Pd11Ni2Ga3Al2 in C2/m | PBE | total spin moment: 0.00 μB per formula unit
Ce3Te4 in No. 220 | PBEsol | total spin moment: 3.88 μB per formula unit
Fe2CuTlSe2S2 in No. 12 | r2SCAN | total spin moment: 0.00 μB per formula unit
PtMoTe4 in No. 164 | HSE06 (remark: another spin order may be lower) | total spin moment: 2.40 μB per formula unit
B1 potassium bromide | r2SCAN | total spin moment: 0.00 μB per formula unit
CaBi2Ta2O9 in Cmc21 | r2SCAN | total spin moment: 0.00 μB per formula unit
Zr16Te31 in No. 156 | r2SCAN | total spin moment: 0.00 μB per formula unit
IrB (iridium monoboride) in No. 63 | r2SCAN | total spin moment: 0.00 μB per formula unit